{"compound": "2H-tungsten diselenide", "space_group": "P6_3/mmc, hexagonal", "method": "r2SCAN+rVV10", "epitaxial strain on MoS2(0001) (best simple symmetry-preserving lattice match) [%]": 3.84}